Computed values

CNb2P MAX phase
functional: DFT-PBEsol
conventional cell volume: 106.6 Å³
number of formula units Z: 2
volume per atom: 13.33 Å³

tetragonal Mg3SnTe16Zn12 (space group I-4m2)
functional: HSEsol
cell volume: 1905 Å³
number of formula units Z: 2

tetragonal O4SiTi (space group I-4)
functional: rigid-ion Morse (force field)
volume of the unit cell: 240.2 Å³
number of formula units Z: 2

monoclinic In3S4 (space group C2/m)
functional: DFT-PBEsol
unit cell volume (Z = 2): 317.6 Å³
volume per atom: 22.69 Å³

NiAgCu2 (space group P2/m)
functional: DFT (LDA)
unit-cell volume (Z = 1): 48.16 Å³

Be3Po2Te (space group Cmc21)
functional: DFT-HSE06
unit cell volume: 575.5 Å³
number of atoms in the cell: 24

triclinic LiLuSSe (space group P1)
functional: HISS
unit cell volume: 249.5 Å³
number of formula units Z: 3

Hf5Mo4 (space group P-3m1)
functional: TM
cell volume (9 atoms): 166.5 Å³

orthorhombic Cd2HgTe3 (space group Pmn21)
functional: r²SCAN+rVV10
unit cell volume (Z = 2): 415.8 Å³
volume per atom: 34.65 Å³

TiCrO4 (space group Cmmm)
functional: SevenNet-0 (machine-learned potential)
volume of the conventional unit cell: 125.3 Å³
number of atoms in the cell: 12

tetragonal Al6BaCo (space group P4/mmm)
functional: DFT-r2SCAN
unit cell volume (8 atoms): 157.6 Å³
volume per atom: 19.70 Å³

monoclinic Co2Sn5Y4 (space group C2/m)
functional: DFT-HSE06
cell volume V (Z = 2): 506.2 Å³
volume per atom: 23.01 Å³

orthorhombic Ag2Se3 (space group Immm)
functional: DFT (LDA)
unit cell volume: 220.2 Å³
number of atoms in the cell: 10

hexagonal SnZr3 (space group P63/mmc)
functional: MACE-MPA-0 (machine-learned potential)
unit cell volume (Z = 2): 178.1 Å³

orthorhombic PdPtSi2 (space group Pmn21)
functional: PET-OMAD-S (machine-learned potential)
unit-cell volume (8 atoms): 117.6 Å³
volume per atom: 14.70 Å³

monoclinic CoCrRb2S4 (space group C2/m)
functional: r²SCAN+rVV10
volume of the unit cell (32 atoms): 821.8 Å³

orthorhombic As4FeIr3Rb2 (space group C222)
functional: DFT-r2SCAN
unit cell volume: 446.9 Å³
number of atoms in the cell: 20

monoclinic AlIn3N4 (space group Cm)
functional: PET-OMAD-S+D3(BJ) (machine-learned potential)
unit-cell volume: 221.8 Å³
number of atoms in the cell: 16
volume per atom: 13.87 Å³

Mg3Cd4O7 (space group R3m)
functional: MACE-MPA-0 (machine-learned potential)
cell volume V (hexagonal axes, Z = 3): 626.3 Å³
volume per atom: 14.91 Å³

orthorhombic SiTa5 (space group Cmmm)
functional: DFT-PBEsol
unit-cell volume: 202.7 Å³
number of formula units Z: 2
volume per atom: 16.90 Å³

tetragonal FeHfPtSi2 (space group I-4m2)
functional: DFT-HSE06
cell volume V (Z = 2): 144.0 Å³

tetragonal BiO6Pb2V (space group P4/mmm)
functional: DFT-PBEsol
remark: not the ground state
unit cell volume (10 atoms): 140.4 Å³

tetragonal F7Fe2KNa2 (space group I4/mmm)
functional: PBE+U
unit cell volume: 348.2 Å³
number of atoms in the cell: 24

hexagonal TaZn5 (space group P-62m)
functional: DFT-HSE06
volume of the unit cell: 90.56 Å³
number of atoms in the cell: 6